First-principles data

- 3R-WSe2 (space group R3m): rev-vdW-DF2 conventional cell volume (hexagonal axes, 9 atoms) 185.9 Å³
- Co1 O6 Pd2 Zr1 (space group Pmc21): r2SCAN+U unit cell volume 230.6 Å³, number of atoms in the cell 20, volume per atom 11.53 Å³
- Mg1 Pb3 S4 (space group Amm2): DFT-PBEsol cell volume 382.6 Å³, number of atoms in the cell 16
- Cd2 Hg1 S2 Se3 Zn2 (space group Cm): PET-OMAD-S (machine-learned potential) cell volume (20 atoms) 486.4 Å³
- Cr6 Na3 O13 (space group C2/m): PBE+U conventional cell volume 510.0 Å³, number of formula units Z 2
- hexagonal lithium peroxide: r2SCANh cell volume (Z = 2) 63.12 Å³, volume per atom 7.890 Å³
- Ru2 S6 Sr1 (space group P-31m): AM05 unit cell volume (Z = 1) 166.4 Å³
- Hf1 O4 V1 (space group Cmmm): DFT-PBE conventional cell volume (12 atoms) 136.6 Å³
- ordered Sr0.5Ca0.5I2 (space group P212121): r2SCAN+rVV10 cell volume V (24 atoms) 938.2 Å³
- Fe2 Ge1 Zn1 (space group P4/mmm): DFT-PBE unit-cell volume 48.62 Å³, number of atoms in the cell 4
- O8 Si2 Sn1 Ti1 (space group Pm): SevenNet-0 (machine-learned potential) cell volume V (12 atoms) 117.5 Å³, volume per atom 9.792 Å³
- hexagonal-diamond Ge (space group P63/mmc): AM05 unit cell volume (4 atoms) 92.82 Å³
- Ge2 Lu1 Mn4 (space group P42/mnm): DFT-r2SCAN unit cell volume 230.7 Å³, number of atoms in the cell 14, volume per atom 16.48 Å³
- Hg3ZnSe4 (space group I-42m): r2SCAN+rVV10 cell volume 435.2 Å³, number of formula units Z 2
- Mo1 Ta1 (space group P4/nmm): DFT-r2SCAN unit cell volume 66.82 Å³, number of atoms in the cell 4
- O4 Ti1 W1 (space group Cmmm): DFT-PBEsol conventional cell volume (12 atoms) 128.6 Å³
- Au4 Ba1 Zn6 (space group P-6m2): DFT-r2SCAN volume of the conventional unit cell 205.5 Å³, number of atoms in the cell 11
- Ba1 F6 Hg1 Pb1 (space group P-6): PBE0 unit cell volume (9 atoms) 137.5 Å³
- In1 Mo3 (space group P4/mmm): optB88-vdW unit cell volume (Z = 1) 68.96 Å³
- face-centered cubic tin: LAK volume of the conventional unit cell (4 atoms) 120.0 Å³
- Ag2 Cd1 Ge1 S2 Te2 (space group C2): TM unit cell volume (16 atoms) 409.2 Å³
- GaGeBi2 (space group Fm-3m): DFT-PBEsol cell volume V (16 atoms) 387.8 Å³, volume per atom 24.24 Å³
- Co1 Cs1 Fe1 O4 (space group P312): DFT-r2SCAN volume of the conventional unit cell 253.4 Å³, number of atoms in the cell 14
- Cu3 Ga1 (space group Pmmm): MACE-MPA-0 (machine-learned potential) volume of the conventional unit cell 51.00 Å³, number of formula units Z 1, volume per atom 12.75 Å³
- Au6 In1 Sb1 (space group I4/mmm): DFT (LDA) unit-cell volume (16 atoms) 293.3 Å³, volume per atom 18.33 Å³
- Co1 Cr2 O5 (space group C2/c): DFT-PBE unit cell volume (32 atoms) 306.2 Å³
- Ba4 Cu1 (space group P63/mmc): vdW-DF3-opt2 cell volume V (20 atoms) 978.6 Å³
- Ag3In2 (space group Fddd): DFT-PBEsol unit cell volume (40 atoms) 774.4 Å³, volume per atom 19.36 Å³
- Br6 Mg1 Pb2 (space group P-3m1): PET-OMAD-S (machine-learned potential) volume of the conventional unit cell 269.9 Å³, number of atoms in the cell 9
- Ga1 N2 Ti7 (space group Fm-3m): AM05 unit cell volume (40 atoms) 549.5 Å³
- ZrTiO4 (space group Cm): SevenNet-l3i5 (machine-learned potential) unit cell volume 331.5 Å³, number of atoms in the cell 24, volume per atom 13.81 Å³
- Bi2 O6 Si1 Sr1 (space group P21/c): DFT-r2SCAN conventional cell volume (Z = 4) 608.8 Å³